Computed values

BaCuScTe3 in Cmcm was studied in r2SCAN, where its thermal expansion contribution to the band gap temperature coefficient at 300 K equals 0.19 meV/K, its ΔE$_{g}$ from zero-point lattice expansion equals 15 meV and its band gap shift at 300 K due to zero-point and thermal lattice expansion equals 65 meV.